DFT results

PBEsol gives CdMgS$_2$ (I4$_1$/amd) a conventional cell volume of 299.2 Å³, a number of formula units Z of 4 and a volume per atom of 18.70 Å³.
r²SCAN-L gives CaIn$_4$Pt$_6$Sr (P6/mmm) a conventional cell volume of 252.9 Å³ and a number of formula units Z of 1.
r²SCAN+rVV10 predicts that Bi$_2$Mn$_2$Pd (P2/m) has a conventional cell volume of 1800 Å³, a number of formula units Z of 16 and a volume per atom of 22.50 Å³.
r²SCAN+D4 predicts that olivine-type lithium magnesium orthophosphate has a conventional cell volume (Z = 4) of 275.8 Å³.